cubic antiperovskite Mg$_{3}$AsN was studied in AMSET without the carriers' screening of phonons (r2SCAN's bands fitted to HSE06's, with spin-orbit coupling), where its share of polar phonons in the pure crystal's scattering of holes at 600 K equals 99 %, its ratio of the best axis's peak power factor with holes at 600 K by AMSET to the worst axis's at that doping equals 1.0, its peak power factor with holes at 600 K by AMSET along the best axis equals 7.1 μW/(cm K²), its conductivity with 10¹⁹ holes per cm³ at 600 K by AMSET equals 21 S/cm and its mobility with 10¹⁹ holes per cm³ at 600 K by AMSET equals 13 cm²/(V s).